{"compound": "HfVSb (hafnium vanadium antimonide)", "space_group": "I4/mmm", "system": "+0.5% biaxial strain in the (110) plane", "method": "HSE06", "calculated band gap [eV]": 0.00}
{"compound": "BaSc2Si3O10", "space_group": "P21/m", "system": "holes", "method": "r2SCAN+SOC", "remark": "The holes are so heavy that they may hop rather than move in bands, which the calculation assumes", "highest power factor over relaxation time (300 K) [×10¹⁰ W/(m K² s)]": 6.6, "highest power factor over relaxation time (600 K) [×10¹⁰ W/(m K² s)]": 8.1, "highest power factor over relaxation time (900 K) [×10¹⁰ W/(m K² s)]": 8.2}